1. Cl6CsIrZn [P312, trigonal]: DFT-PBEsol unit cell volume 261.0 Å³, number of atoms in the cell 9
2. OVZr3 [Pm-3m, cubic]: DFT-PBEsol unit cell volume 84.47 Å³, number of formula units Z 1
3. Ge2Pb3S2Se3 [R3m, rhombohedral]: r2SCAN+rVV10 unit cell volume (hexagonal axes) 756.6 Å³, number of atoms in the cell 30
4. Al2AsGaInSb3 [Pm, monoclinic]: DFT-r2SCAN unit cell volume 231.2 Å³, number of formula units Z 1
5. Ti3SiC2 [P63/mmc]: DFT-PBE unit cell volume (12 atoms) 145.0 Å³
6. RuAl [P-6m2]: SevenNet-l3i5 (machine-learned potential) unit cell volume 28.58 Å³, number of formula units Z 1
7. SSeZr [P3m1, trigonal]: BEEF-vdW unit cell volume (3 atoms) 79.20 Å³
8. Ba2CaRhSr [P4/mmm, tetragonal]: DFT-r2SCAN unit cell volume 218.9 Å³, number of atoms in the cell 5
9. disodium cyanamide (Na2CN2) [C2/m, monoclinic]: MACE-MPA-0 (machine-learned potential) unit cell volume 138.7 Å³, number of formula units Z 2
10. Ga3Al2N4As [Cm]: DFT-PBEsol unit cell volume 253.7 Å³, number of atoms in the cell 20
11. Li6Ni [R-3m, rhombohedral]: PET-OMat-S (machine-learned potential) unit cell volume (hexagonal axes, 21 atoms) 331.4 Å³
12. B1 tantalum carbide: DFT-PBEsol unit cell volume 87.48 Å³, number of formula units Z 4
13. CuBS2 [I-42d]: DFT-r2SCAN unit cell volume (Z = 4) 224.8 Å³, volume per atom 14.05 Å³
14. pyrite iron disulfide: PET-OMat-S (machine-learned potential) unit cell volume (Z = 4) 156.4 Å³, volume per atom 13.03 Å³
15. Hf2PtS8Zr [P3m1, trigonal]: r2SCAN+rVV10 unit cell volume (Z = 1) 257.8 Å³
16. YHfNi2Al4 [Amm2]: r2SCAN+rVV10 unit cell volume 259.7 Å³, number of atoms in the cell 16
17. hexagonal gallium nitride: PET-MAD-S 1.6+D3(BJ) (machine-learned potential) unit cell volume (Z = 2) 45.07 Å³, volume per atom 11.27 Å³
18. Hg2AsP3 [P21]: r2SCAN+rVV10 unit cell volume (12 atoms) 284.2 Å³
19. bismuth scandate (BiScO3) [R3c, rhombohedral]: DFT-r2SCAN unit cell volume (hexagonal axes, 30 atoms) 413.7 Å³
20. Ir2InGa [P4/mmm]: DFT-PBEsol unit cell volume 60.59 Å³, number of formula units Z 1, volume per atom 15.15 Å³
21. CsNpTe2 [R-3m, rhombohedral]: r2SCAN+rVV10 unit cell volume (hexagonal axes) 492.7 Å³, number of atoms in the cell 12, volume per atom 41.06 Å³
22. AgNa15Rb8Sb8Se32 [I-4, tetragonal]: DFT-HSE06 unit cell volume (Z = 2) 4184 Å³
23. V8Al [I4/mmm]: DFT-PBEsol unit cell volume 240.0 Å³, number of atoms in the cell 18
24. BiBr6CsGe [P312, trigonal]: DFT-r2SCAN unit cell volume 379.8 Å³, number of atoms in the cell 9